r2SCAN+rVV10 predicts that RbTbSe2 (R-3m) has a 11 component of the elastic stiffness tensor in Voigt notation of 80.7 GPa, a 12 component of the elastic stiffness tensor in Voigt notation of 21.6 GPa, a 13 component of the elastic stiffness tensor in Voigt notation of 24.9 GPa, a 33 component of the elastic stiffness tensor in Voigt notation of 72.1 GPa, a 44 component of the elastic stiffness tensor in Voigt notation of 27.6 GPa and a 14 component of the elastic stiffness tensor in Voigt notation of 11.1 GPa.
r²SCAN predicts that Tm6Ni2Sn (Immm, no. 71) has a 11 component of the elastic stiffness tensor in Voigt notation of 107 GPa, a 12 component of the elastic stiffness tensor in Voigt notation of 37.0 GPa, a 13 component of the elastic stiffness tensor in Voigt notation of 57.5 GPa, a 22 component of the elastic stiffness tensor in Voigt notation of 108 GPa, a 23 component of the elastic stiffness tensor in Voigt notation of 44.0 GPa and a 33 component of the elastic stiffness tensor in Voigt notation of 107 GPa.
r²SCAN gives PtAgZn4 (C2/m, no. 12) a 44 component of the elastic stiffness tensor in Voigt notation of 48.2 GPa, a 55 component of the elastic stiffness tensor in Voigt notation of 41.2 GPa, a 66 component of the elastic stiffness tensor in Voigt notation of 46.9 GPa, a 15 component of the elastic stiffness tensor in Voigt notation of -18.8 GPa, a 25 component of the elastic stiffness tensor in Voigt notation of -6.6 GPa and a 35 component of the elastic stiffness tensor in Voigt notation of 32.6 GPa.
r²SCAN predicts that Y2MgNi9 (R3m, no. 160) has a 11 component of the elastic stiffness tensor in Voigt notation of 238 GPa, a 12 component of the elastic stiffness tensor in Voigt notation of 113 GPa, a 13 component of the elastic stiffness tensor in Voigt notation of 90.7 GPa, a 33 component of the elastic stiffness tensor in Voigt notation of 259 GPa, a 44 component of the elastic stiffness tensor in Voigt notation of 63.7 GPa and a 14 component of the elastic stiffness tensor in Voigt notation of 13.1 GPa.
r²SCAN predicts that Sc4FeZn (C2/c, no. 15) (remark: elastically unstable) has a 46 component of the elastic stiffness tensor in Voigt notation of -7.1 GPa.
r²SCAN predicts that Eu-123 (Ba2EuCu3O7) has a 11 component of the elastic stiffness tensor in Voigt notation of 230 GPa, a 12 component of the elastic stiffness tensor in Voigt notation of 119 GPa, a 13 component of the elastic stiffness tensor in Voigt notation of 69.4 GPa, a 22 component of the elastic stiffness tensor in Voigt notation of 258 GPa, a 23 component of the elastic stiffness tensor in Voigt notation of 67.0 GPa and a 33 component of the elastic stiffness tensor in Voigt notation of 163 GPa.
r²SCAN gives EuPdGa3 (Cmcm, no. 63) a 11 component of the elastic stiffness tensor in Voigt notation of 133 GPa, a 12 component of the elastic stiffness tensor in Voigt notation of 58.0 GPa, a 13 component of the elastic stiffness tensor in Voigt notation of 61.5 GPa, a 22 component of the elastic stiffness tensor in Voigt notation of 144 GPa, a 23 component of the elastic stiffness tensor in Voigt notation of 51.3 GPa and a 33 component of the elastic stiffness tensor in Voigt notation of 126 GPa.
r²SCAN gives VMo5B4 (P4/m) a 16 component of the elastic stiffness tensor in Voigt notation of 7.5 GPa.
r²SCAN predicts that LiAgF5 (I-4, no. 82) has a 16 component of the elastic stiffness tensor in Voigt notation of 2.3 GPa.
r2SCAN+rVV10 predicts that C12H7LaN2O7 (Cc, no. 9) has a 44 component of the elastic stiffness tensor in Voigt notation of 11.2 GPa, a 55 component of the elastic stiffness tensor in Voigt notation of 16.2 GPa, a 66 component of the elastic stiffness tensor in Voigt notation of 14.0 GPa, a 15 component of the elastic stiffness tensor in Voigt notation of 18.1 GPa, a 25 component of the elastic stiffness tensor in Voigt notation of -0.1 GPa and a 35 component of the elastic stiffness tensor in Voigt notation of 1.4 GPa.
r2SCAN+rVV10 gives Ba2TbInSe5 (Cmc21) a 11 component of the elastic stiffness tensor in Voigt notation of 89.9 GPa, a 12 component of the elastic stiffness tensor in Voigt notation of 23.6 GPa, a 13 component of the elastic stiffness tensor in Voigt notation of 32.5 GPa, a 22 component of the elastic stiffness tensor in Voigt notation of 54.8 GPa, a 23 component of the elastic stiffness tensor in Voigt notation of 28.1 GPa and a 33 component of the elastic stiffness tensor in Voigt notation of 61.3 GPa.
r2SCAN and HSE06 gives Lu2Cu2O5 (Pna21, no. 33) a 44 component of the elastic stiffness tensor in Voigt notation of 54.5 GPa, a 55 component of the elastic stiffness tensor in Voigt notation of 78.2 GPa and a 66 component of the elastic stiffness tensor in Voigt notation of 36.2 GPa.
r²SCAN predicts that Y2Zn2Se (R-3m, no. 166) has a 11 component of the elastic stiffness tensor in Voigt notation of 122 GPa, a 12 component of the elastic stiffness tensor in Voigt notation of 62.5 GPa, a 13 component of the elastic stiffness tensor in Voigt notation of 52.7 GPa, a 33 component of the elastic stiffness tensor in Voigt notation of 106 GPa, a 44 component of the elastic stiffness tensor in Voigt notation of 52.8 GPa and a 14 component of the elastic stiffness tensor in Voigt notation of -12.1 GPa.
r²SCAN gives AgZn2F5 (Cmcm, no. 63) a 44 component of the elastic stiffness tensor in Voigt notation of 14.8 GPa, a 55 component of the elastic stiffness tensor in Voigt notation of 25.8 GPa and a 66 component of the elastic stiffness tensor in Voigt notation of 17.1 GPa.
r2SCAN+rVV10 and r2SCAN predicts that greenockite (CdS) has a 11 component of the elastic stiffness tensor in Voigt notation of 85.4 GPa, a 12 component of the elastic stiffness tensor in Voigt notation of 55.4 GPa, a 13 component of the elastic stiffness tensor in Voigt notation of 48.1 GPa, a 33 component of the elastic stiffness tensor in Voigt notation of 93.6 GPa and a 44 component of the elastic stiffness tensor in Voigt notation of 13.8 GPa. Measurements on it find a C11 of 81 GPa (wurtzite, single crystal, isothermal, static bending and torsion), a C12 of 53.21 GPa (hexagonal, single crystal, 298 K), a C13 of 47.9 GPa, a C33 of 91.83 GPa (hexagonal, single crystal, 298 K) and a C44 of 15.04 GPa (wurtzite).
r²SCAN gives Pd8Pt2Te (C2/m, no. 12) a 11 component of the elastic stiffness tensor in Voigt notation of 253 GPa, a 12 component of the elastic stiffness tensor in Voigt notation of 167 GPa, a 13 component of the elastic stiffness tensor in Voigt notation of 132 GPa, a 22 component of the elastic stiffness tensor in Voigt notation of 217 GPa, a 23 component of the elastic stiffness tensor in Voigt notation of 175 GPa and a 33 component of the elastic stiffness tensor in Voigt notation of 255 GPa.
r²SCAN gives Ta4CN3 (Pm-3m, no. 221) a 11 component of the elastic stiffness tensor in Voigt notation of 752 GPa, a 12 component of the elastic stiffness tensor in Voigt notation of 151 GPa and a 44 component of the elastic stiffness tensor in Voigt notation of 98.3 GPa.
r²SCAN gives MnAg2Au8 (C2/m) a 46 component of the elastic stiffness tensor in Voigt notation of 1.4 GPa.
r²SCAN gives Ca2AgGaF8 (Cmmm, no. 65) a 11 component of the elastic stiffness tensor in Voigt notation of 140 GPa, a 12 component of the elastic stiffness tensor in Voigt notation of 15.8 GPa, a 13 component of the elastic stiffness tensor in Voigt notation of 66.7 GPa, a 22 component of the elastic stiffness tensor in Voigt notation of 158 GPa, a 23 component of the elastic stiffness tensor in Voigt notation of 41.3 GPa and a 33 component of the elastic stiffness tensor in Voigt notation of 125 GPa.
r2SCAN+rVV10 and r2SCAN predicts that CdIn2Se4 (P-42m) has a 11 component of the elastic stiffness tensor in Voigt notation of 51.7 GPa, a 12 component of the elastic stiffness tensor in Voigt notation of 36.5 GPa, a 13 component of the elastic stiffness tensor in Voigt notation of 28.1 GPa, a 33 component of the elastic stiffness tensor in Voigt notation of 46.6 GPa, a 44 component of the elastic stiffness tensor in Voigt notation of 22.9 GPa and a 66 component of the elastic stiffness tensor in Voigt notation of 30.5 GPa.
r2SCAN+U predicts that Mg2VF6 (P42/mnm, no. 136) has a 11 component of the elastic stiffness tensor in Voigt notation of 134 GPa, a 12 component of the elastic stiffness tensor in Voigt notation of 101 GPa, a 13 component of the elastic stiffness tensor in Voigt notation of 70.4 GPa, a 33 component of the elastic stiffness tensor in Voigt notation of 201 GPa, a 44 component of the elastic stiffness tensor in Voigt notation of 44.3 GPa and a 66 component of the elastic stiffness tensor in Voigt notation of 101 GPa.
r2SCAN+rVV10 gives Ba3As4O (P21/c, no. 14) a 44 component of the elastic stiffness tensor in Voigt notation of 18.4 GPa, a 55 component of the elastic stiffness tensor in Voigt notation of 19.4 GPa, a 66 component of the elastic stiffness tensor in Voigt notation of 17.7 GPa, a 15 component of the elastic stiffness tensor in Voigt notation of 1.3 GPa, a 25 component of the elastic stiffness tensor in Voigt notation of 0.3 GPa and a 35 component of the elastic stiffness tensor in Voigt notation of 0.8 GPa.
r²SCAN gives YBi3V4O16 (C222, no. 21) a 44 component of the elastic stiffness tensor in Voigt notation of 85.0 GPa, a 55 component of the elastic stiffness tensor in Voigt notation of 40.2 GPa and a 66 component of the elastic stiffness tensor in Voigt notation of 40.4 GPa.
r²SCAN gives Sr2Al3 (Fdd2) a 11 component of the elastic stiffness tensor in Voigt notation of 61.5 GPa, a 12 component of the elastic stiffness tensor in Voigt notation of 34.7 GPa, a 13 component of the elastic stiffness tensor in Voigt notation of 15.6 GPa, a 22 component of the elastic stiffness tensor in Voigt notation of 65.7 GPa, a 23 component of the elastic stiffness tensor in Voigt notation of 24.7 GPa and a 33 component of the elastic stiffness tensor in Voigt notation of 73.9 GPa.